Computed values

## trigonal ordered Ge0.25Si0.75O2 in P3_221, trigonal, germanium-on-silicon antisite, Wyckoff 6c, x = 0.23, y = 0.5, z = 0.68, in the chemical potential limit that most favors the defect
r²SCAN with HSE06 band edges results
remark: further charges may be stable
formation energy with the Fermi level at midgap: 0.40 eV

## monoclinic cobalt diselenide in C2/m, monoclinic
hybrid DFT (HSE06) results
largest magnitude of the magnetisation integrated over one Co-centred atomic sphere: 0.94 Bohr magnetons
largest magnitude of the magnetisation integrated over one Se-centred atomic sphere: 0.15 Bohr magnetons